Simulation summary

compound  symmetry  case  method  remark  result
Fe2Co2Al7  C2/m  -  a learned potential, on slabs that it relaxed and DFT didn't  -  mean surface energy of the equilibrium shape, from slabs that a learned potential relaxed and DFT didn't 2.02 J/m²; share of the equilibrium shape on its main form of face, from slabs that a learned potential relaxed and DFT didn't 15 %; flatness of the equilibrium shape, from slabs that a learned potential relaxed and DFT didn't 1.03; elongation of the equilibrium shape, from slabs that a learned potential relaxed and DFT didn't 1.116; sphericity of the equilibrium shape, from slabs that a learned potential relaxed and DFT didn't 0.97
gamma-BLiO2  -  interstitial O  r2SCAN with HSE06 band edges  -  zero phonon line (electron capture at charge -1) 4.61 eV; relaxation energy (electron capture at charge -1) 3.38 eV
(0001)-oriented Al9Mn3Si surface  #194  top layer 3 Al, then Mn3Al3  r²SCAN  -  work function 4.11 eV
CoO3Ti  #148  -  r2SCAN+U  -  mean on site force constant (Co) 164 N/m; mean on site force constant (Ti) 367 N/m; mean on site force constant (O) 205 N/m
AgCuSn2Te4  #42  -  r2SCAN+rVV10  -  electrons per atom (filled shells, Sn 5p) 2.2; electrons per atom (filled shells, Te 5s) 1.8; band centre from the Fermi level (filled shells, Te 5s) -11.60 eV; electrons per atom (filled shells, Te 5p) 4.4; band centre from the Fermi level (filled shells, Te 5p) -3.07 eV
Be2Te3Zn  #36  -  HSE  -  calculated band gap 2.72 eV
(11-20)-oriented CoFe2Ni3 surface  #164  film 6.2 angstroms in thickness  HSE  doubtful: the cells may be in different spin or electronic states, so their differences needn't come from the stated change  magnetic moment 1.77 μB per atom
Ti4Ni15Sb  P4/mmm  -  r²SCAN  -  field gradient Vzz (Sb) 4.14 ×10²¹ V/m²; field gradient's asymmetry (Sb) 0.00; quadrupole coupling size (Sb) 54.3 MHz; highest NQR line (Sb) 16.3 MHz